Simulation summary

compound  space group  functional  unit cell volume (Z = 2) [Å³]  volume per atom [Å³]
YFrO2  P63/mmc, No. 194  r²SCAN  154.0  19.25